Simulation summary

Cu7O8 in Cmmm
functional: r2SCAN
max. atomic moment: 0.55 Bohr magnetons
μ_0M_s: 0.00 T
abs((N_↑ − N_↓)/(N_↑ + N_↓)) at EF: 0.0 %
E(lowest non-FM order) − E(FM): -29.4 meV per magnetic atom

CrCs2Br4 in P4/mmm
functional: r²SCAN+U+rVV10
max. atomic moment: 3.53 Bohr magnetons
μ_0M_s: 0.00 T
E(lowest non-FM order) − E(FM): -7 meV per magnetic atom

Nb4FeGe in P4/mcc
functional: r2SCAN
max. atomic moment: 1.72 Bohr magnetons
μ_0M_s: 0.00 T
abs((N_↑ − N_↓)/(N_↑ + N_↓)) at EF: 0.0 %
E(lowest non-FM order) − E(FM): -13 meV per magnetic atom

Ba2Co2O5 in P-1
functional: r²SCAN+U
max. atomic moment: 2.86 Bohr magnetons
μ_0M_s: 0.04 T
E(lowest non-FM order) − E(FM): -130 meV per magnetic atom